First-principles data

[DFT (r2SCAN)] tetragonal W2CaBaO8 (space group I-4): cell volume = 358.8 Å³, number of formula units Z = 2
[rev-vdW-DF2] orthorhombic Hg4Sn4Te3Se5 (space group Cmm2): cell volume = 966.8 Å³, number of atoms in the cell = 32
[DFT (r2SCAN)] trigonal KScS2O8 (space group P-3): volume of the unit cell = 172.1 Å³, number of formula units Z = 1, volume per atom = 14.34 Å³
[DFT (r2SCAN)] hexagonal Ga5Ba5Si (space group P-6m2): volume of the conventional unit cell = 331.6 Å³, number of atoms in the cell = 11
[DFT (r2SCAN)] triclinic Hf7N8 (space group P-1): unit cell volume (Z = 1) = 182.1 Å³
[optB86b-vdW] rhombohedral HgSbF3 (space group R3m): volume of the unit cell (hexagonal axes) = 321.6 Å³, number of atoms in the cell = 15
[DFT (PBEsol)] trigonal Cd5S4Te (space group P3m1) (remark: doubtful: two programs disagree under PBEsol): unit cell volume (20 atoms) = 528.5 Å³
[hybrid DFT (HSE06)] orthorhombic Ge2MgSe2Te (space group Immm): volume of the unit cell (12 atoms) = 280.6 Å³
[r2SCAN+U] monoclinic TiCoK2O4 (space group C2/m): unit cell volume (16 atoms) = 200.6 Å³
[hybrid DFT (HSE06)] VPt3 (space group Pm-3m): conventional cell volume = 59.38 Å³, number of formula units Z = 1, volume per atom = 14.85 Å³
[MS-PBEl] tetragonal InWZr2 (space group P4/mmm): volume of the conventional unit cell = 81.65 Å³, number of formula units Z = 1, volume per atom = 20.41 Å³
[DFT (PBE)] rhombohedral ZnTi (space group R-3m): conventional cell volume (hexagonal axes, Z = 3) = 96.00 Å³, volume per atom = 16.00 Å³
[DFT (PBE)] trigonal VTaN2 (space group P3m1): unit cell volume (Z = 1) = 47.67 Å³, volume per atom = 11.92 Å³
[MACE-MPA-0 (machine-learned potential)] LuGa3O6 (space group Cm): conventional cell volume (20 atoms) = 250.5 Å³
[DFT (LDA)] MnAlPb (space group I4mm) (remark: doubtful: it relaxed to a cell whose proportions differ from the given one's by over 8%): unit cell volume (Z = 2) = 111.0 Å³
[DFT (r2SCAN)] 3C-gallium(III) phosphide: volume of the conventional unit cell (8 atoms) = 164.5 Å³, volume per atom = 20.56 Å³